According to r²SCAN+D4, NaAl11O17 (P63/mmc) has a calculated band gap of 5.48 eV. As measured, it has a band gap of 6.0 eV (β-alumina).
At the r²SCAN+U+rVV10 level, KPbCoBr5 (C2/c) shows a calculated band gap of 2.65 eV.
According to vdW-DF-cx, B4N2PAs (Cm, monoclinic) has a calculated band gap of 0.00 eV.
At the HSE06 level, Mg4Zn3O7 (I4/mmm, tetragonal) shows a calculated band gap of 3.67 eV.
At the r²SCAN+U level, CsCaCrF6 (Imma, orthorhombic) shows a calculated band gap of 3.59 eV.
According to PBEsol, LaY4ScO9 (Cm, monoclinic) has a calculated band gap of 3.67 eV.
According to r2SCAN, LaBi2O4Se (P4/mmm) has a calculated band gap of 0.00 eV.
According to HSE06, CaAgPtGe2 (I-4m2, tetragonal) has a calculated band gap of 0.00 eV.